manganese aluminium boride MAB phase (010) by PBEsol -> workfunction 4.13 eV
SrBaRbO6I (space group R3) by r2SCAN -> lowest optical phonon frequency at Γ (imaginary shown as negative) 30.78 cm^-1, average high-frequency dielectric constant 2.985, n∞ (orientational average) 1.728, ne − no -0.059
MgNiRh2N (space group P4/mmm) by r2SCAN -> bulk resistivity times mean free path along the axis where the product is largest 12.5 ×10⁻¹⁶ Ω m², spin polarisation of the current 21 %
aluminium monoxycarbide (space group R-3m) by r²SCAN shifted to the HSE06 gap -> static refractive index n(0) 2.30, ε∞ 5.28, optical constant n at 589 nm 2.37, birefringence in the long-wavelength limit 0.014, birefringence (λ = 589 nm) 0.023, E_onset (direct absorption, α = 1/μm) 3.99 eV; vs experiment: Al2CO (hexagonal, P63mc): refractive index = 2.11 (at 589 nm, in the basal plane)
PtPdLaCa (space group F-43m) by r2SCAN -> small-sphere absorption in water over the 400–700 nm range 21 μm²/μm³, small-sphere absorption in water over the 700–1350 nm range 8.0 μm²/μm³
Pu2K2Cl7 (space group Cmmm) by r²SCAN+U -> average partial charge on potassium by Bader partitioning 0.88 e, average partial charge on plutonium by Bader partitioning 1.86 e, average partial charge on chlorine by Bader partitioning -0.78 e
Ba3BO3As (space group P63/mmc) by r2SCAN -> Fröhlich α for holes 3.4, Fröhlich α for electrons 3.0
mercury(II) sulfide (space group P63/m), electrons in the conduction band by HSE06 with spin–orbit coupling -> peak τ-scaled power factor σS²/τ at 300 K 1.5 ×10¹⁰ W/(m K² s), peak τ-scaled power factor σS²/τ at 600 K 4.0 ×10¹⁰ W/(m K² s), peak τ-scaled power factor σS²/τ at 900 K 7.2 ×10¹⁰ W/(m K² s)
hafnium diphosphate (space group P-1) by r2SCAN -> SOC-corrected cohesive energy 6.14 eV atom⁻¹
Ti3Zn3C (space group Fd-3m) by r2SCAN (remark: without LO-TO splitting) -> top zone-centre optical mode 585 cm^-1
BaB2S4 (space group R-3c), (0001) surface, ending in Ba over 3 S, from the bulk band edges by HSE06 -> VBM depth below vacuum 7.61 eV
Mn5Si3-type Zr5Si3, ruthenium substitutional on zirconium (8-fold site), dopant: Ru, 10% by PBEsol -> DOS near EF (about ±0.4 eV) 0.576 states/eV per atom